Computed values

According to PET-MAD-S 1.6 (machine-learned potential), cubic TaRh₃B (Pm-3m) has a lowest zone-center optical phonon frequency (negative if imaginary) of 36.11 cm⁻¹.

According to PBEsol, rhombohedral In₇NAs₆ (R3) has a lowest zone-center optical phonon frequency (negative if imaginary) of 52.84 cm⁻¹.

According to r2SCAN, Ta3Li2 (I4/mmm) (on the lattice of Ta3Cu2) has a lowest zone-center optical phonon frequency (negative if imaginary) of 90.20 cm⁻¹.

At the HSE06+D3 level, 3R-molybdenum(IV) selenide (uniaxially strained by -3% along [11-20]) shows a lowest zone-center optical phonon frequency (negative if imaginary) of 177.6 cm⁻¹.

According to PBEsol, Heusler MnCo2Si (Fm-3m) (+1% biaxial strain in the (001) plane) has a lowest zone-center optical phonon frequency (negative if imaginary) of 254.8 cm⁻¹.

According to MACE-MPA-0 (machine-learned potential), tetragonal SrMgO₂ (P4/mmm) has a lowest zone-center optical phonon frequency (negative if imaginary) of -226.0 cm⁻¹.

According to PET-OMat-S (machine-learned potential), orthorhombic CoCuAl₂ (Imm2) has a lowest zone-center optical phonon frequency (negative if imaginary) of 162.9 cm⁻¹.

At the r2SCAN level, tetragonal YTiIr₂Al (I-4m2) shows a lowest zone-center optical phonon frequency (negative if imaginary) of 103.9 cm⁻¹.

At the r2SCAN level, orthorhombic AlBNP (Pmm2) ((010) biaxial strain, ε∥ = -3%, ε⊥ = 0) shows a lowest zone-center optical phonon frequency (negative if imaginary) of 275.9 cm⁻¹.

At the PET-OMAD-S (machine-learned potential) level, LaLuP2 (R-3m) shows a lowest zone-center optical phonon frequency (negative if imaginary) of 90.25 cm⁻¹.

At the r2SCAN level, K4H2ClBr (P2/m) (+3% biaxial strain in the (001) plane) shows a lowest zone-center optical phonon frequency (negative if imaginary) of 51.50 cm⁻¹.

According to r2SCAN+D3(BJ), trigonal ZrSnPtS₆ (P3m1) ([1-100]–[0001] shear strain: +2.25%) has a lowest zone-center optical phonon frequency (negative if imaginary) of 21.04 cm⁻¹.

At the PET-OMAD-S (machine-learned potential) level, rhombohedral Hg₄STe₃ (R3m) shows a lowest zone-center optical phonon frequency (negative if imaginary) of 11.66 cm⁻¹.

According to HSE06, tetragonal Ti₂Pt₂Ni₂InAl (P-4m2) has a lowest zone-center optical phonon frequency (negative if imaginary) of 51.84 cm⁻¹.

According to PBEsol, VBiO5 (C2/c) (on the lattice of VSbO5) has a lowest zone-center optical phonon frequency (negative if imaginary) of 21.74 cm⁻¹.

According to HSE06, cubic Ta₃NbCo₄Ge₄ (P-43m) has a lowest zone-center optical phonon frequency (negative if imaginary) of 119.9 cm⁻¹.

At the r2SCAN level, YPdP (F-43m) shows a lowest zone-center optical phonon frequency (negative if imaginary) of 166.9 cm⁻¹, a Tr(κL)/3 at room temperature of 4.064 W/(m·K) and an average lattice thermal conductivity of the isotopically pure crystal at room temperature of 4.084 W/(m·K).

At the PBEsol level, Sb2Te3 (I41md) shows a lowest zone-center optical phonon frequency (negative if imaginary) of -47.66 cm⁻¹.

According to PET-OMat-S (machine-learned potential), YAgSn2S4 (P2/m) has a lowest zone-center optical phonon frequency (negative if imaginary) of -29.79 cm⁻¹.

At the PBEsol level, monoclinic Ag₂Al₂STe₃ (C2) (pressurized to 1.5 GPa) shows a lowest zone-center optical phonon frequency (negative if imaginary) of 22.89 cm⁻¹.

According to PBEsol, trigonal CdZnSeTe (P3m1) has a lowest zone-center optical phonon frequency (negative if imaginary) of 23.50 cm⁻¹.

According to PET-OMAD-S (machine-learned potential), hexagonal Ti₄GeC₂Sb (P-6m2) has a lowest zone-center optical phonon frequency (negative if imaginary) of 89.47 cm⁻¹.

At the MACE-MPA-0 (machine-learned potential) level, Fe4Ni8In3Ga (Pm-3m) shows a lowest zone-center optical phonon frequency (negative if imaginary) of -35.28 cm⁻¹.

According to BEEF-vdW, trigonal CsMgSbBr₆ (P312) (pressurized to 6 GPa) has a lowest zone-center optical phonon frequency (negative if imaginary) of -44.62 cm⁻¹.

At the PBEsol level, Rh3Ir (Pm-3m) (+1.5% uniaxial strain along [001]) shows a lowest zone-center optical phonon frequency (negative if imaginary) of 153.7 cm⁻¹.

According to PBEsol, orthorhombic BaMgZn₂ (Amm2) has a lowest zone-center optical phonon frequency (negative if imaginary) of 68.24 cm⁻¹.

According to PET-OMAD-S (machine-learned potential), La2BiAs (R-3m) has a lowest zone-center optical phonon frequency (negative if imaginary) of 71.69 cm⁻¹.

According to PBEsol, monoclinic Cd₂Si₂Bi₃Sb (C2) has a lowest zone-center optical phonon frequency (negative if imaginary) of 18.57 cm⁻¹.

At the SevenNet-0 (machine-learned potential) level, tetragonal Hf₄Al (I4/m) shows a lowest zone-center optical phonon frequency (negative if imaginary) of 66.10 cm⁻¹.

According to rev-vdW-DF2, InGeBiS (P3m1) has a lowest zone-center optical phonon frequency (negative if imaginary) of 37.05 cm⁻¹.

At the PBEsol level, GaAl3As2PSb (Pm) (+1% biaxial strain in the (001) plane, other dimensions held) shows a lowest zone-center optical phonon frequency (negative if imaginary) of 52.33 cm⁻¹.

At the r2SCAN level, orthorhombic Ga₃AlAsSb₃ (Pmm2) ((100) biaxial strain, ε = +2.4%) shows a lowest zone-center optical phonon frequency (negative if imaginary) of 57.94 cm⁻¹.